CdHgZnSe3 (P3m1) by PBE → cell volume (6 atoms) 168.1 Å³